Crystal; Space group; Method; Result
C7H15ClN2O; P2_1; r2SCAN+rVV10; "mean Bader effective charge QB of C 0.35 e; mean Bader effective charge QB of H 0.12 e; mean Bader effective charge QB of O -1.18 e; mean Bader effective charge QB of N -1.18 e; mean Bader effective charge QB of Cl -0.78 e"
nickel rhodium telluride NiRhTe4; P2_1/c; r²SCAN; total magnetic moment per atom 0.0 Bohr magnetons per atom
magnesium nickel aluminum germanide Mg3NiAl3Ge2; P-62m; r²SCAN; "C_abs/V of a small sphere in water (400–700 nm) 9.7 μm²/μm³; C_abs/V of a small sphere in water (700–1350 nm) 3.0 μm²/μm³"
Mg-Pd-In compound MgPd3In2; P-3m1; r²SCAN; "unscreened plasma frequency 7.45 eV; vF,rms 10.5 ×10⁵ m/s; ρ0 × λ 9.44 ×10⁻¹⁶ Ω m²; ħω_p,min 7.40 eV; largest principal plasma frequency 7.55 eV; product of resistivity and electron mean free path along the most favourable axis 9.39 ×10⁻¹⁶ Ω m²"